{"formula": "AgPb(BF4)F2", "sg": "P1, #1", "xc": "r2SCAN+rVV10", "hull distance [meV/atom]": 60, "cohesive energy [eV atom⁻¹]": 4.48, "density ρ [g/cc]": 5.48, "formation enthalpy with spin-orbit coupling [eV atom⁻¹]": -2.454}
{"formula": "MoOBr3", "sg": "P21/c", "xc": "r2SCAN+U+rVV10", "hull distance [meV/atom]": 17, "density ρ [g/cc]": 4.59}
{"formula": "Ca6Sn2NCl", "sg": "Fm-3m", "xc": "r2SCAN+rVV10", "hull distance [meV/atom]": 7, "cohesive energy [eV atom⁻¹]": 3.85, "density ρ [g/cc]": 3.41, "formation enthalpy with spin-orbit coupling [eV atom⁻¹]": -1.218}
{"formula": "(NH4)2HgCl4·H2O", "sg": "Pbam, #55", "xc": "r2SCAN+rVV10", "hull distance [meV/atom]": 0.0, "cohesive energy [eV atom⁻¹]": 3.11, "density ρ [g/cc]": 3.01, "formation enthalpy with spin-orbit coupling [eV atom⁻¹]": -0.788}
{"formula": "C14H24N2O16S2", "sg": "P-1, #2", "xc": "r2SCAN+rVV10", "hull distance [meV/atom]": 138, "cohesive energy [eV atom⁻¹]": 4.57, "density ρ [g/cc]": 1.73}
{"formula": "Ba3Cu3Sc3InO12", "sg": "I222", "xc": "r2SCAN meta-GGA", "hull distance [meV/atom]": 0.0, "cohesive energy [eV atom⁻¹]": 5.58, "density ρ [g/cc]": 5.75}
{"formula": "In2VF4", "sg": "I4/mmm", "xc": "r2SCAN+U", "hull distance [meV/atom]": 121, "density ρ [g/cc]": 5.01}
{"formula": "Ca2LaPaBi4", "sg": "P2/m, #10", "xc": "r2SCAN+rVV10", "hull distance [meV/atom]": 22, "cohesive energy [eV atom⁻¹]": 4.11, "density ρ [g/cc]": 7.90, "formation enthalpy with spin-orbit coupling [eV atom⁻¹]": -0.910}
{"formula": "Cs2TlPCl6", "sg": "Fm-3m, #225", "xc": "r2SCAN+rVV10", "hull distance [meV/atom]": 44, "cohesive energy [eV atom⁻¹]": 3.03, "density ρ [g/cc]": 3.86, "formation enthalpy with spin-orbit coupling [eV atom⁻¹]": -1.478}
{"formula": "NaFeCl3", "sg": "P2_1/m, #11", "xc": "r2SCAN+U+rVV10", "hull distance [meV/atom]": 27, "density ρ [g/cc]": 2.73}
{"formula": "Mg2VI6", "sg": "P-31m, #162", "xc": "r2SCAN+U+rVV10", "hull distance [meV/atom]": 0.0, "density ρ [g/cc]": 4.71, "formation enthalpy with spin-orbit coupling [eV atom⁻¹]": -1.055}
{"formula": "NaBaFeAmO6", "sg": "F-43m, #216", "xc": "r2SCAN+U", "hull distance [meV/atom]": 64, "density ρ [g/cc]": 6.82, "formation enthalpy with spin-orbit coupling [eV atom⁻¹]": -2.371}
{"formula": "Rb3Hg2NiF9", "sg": "P-3m1", "xc": "r2SCAN+U", "hull distance [meV/atom]": 5, "density ρ [g/cc]": 5.88, "formation enthalpy with spin-orbit coupling [eV atom⁻¹]": -2.331}
{"formula": "TlMgAsI6", "sg": "P312, #149", "xc": "r2SCAN+rVV10", "hull distance [meV/atom]": 49, "cohesive energy [eV atom⁻¹]": 2.38, "density ρ [g/cc]": 5.00, "formation enthalpy with spin-orbit coupling [eV atom⁻¹]": -0.583}
{"formula": "Bi2CuSbO6", "sg": "P2_1/c, #14", "xc": "r2SCAN meta-GGA", "hull distance [meV/atom]": 99, "cohesive energy [eV atom⁻¹]": 4.02, "density ρ [g/cc]": 8.50, "formation enthalpy with spin-orbit coupling [eV atom⁻¹]": -1.117}
{"formula": "Na2CaHgF6", "sg": "R3", "xc": "r2SCAN meta-GGA", "hull distance [meV/atom]": 38, "cohesive energy [eV atom⁻¹]": 3.90, "density ρ [g/cc]": 4.54, "formation enthalpy with spin-orbit coupling [eV atom⁻¹]": -2.895}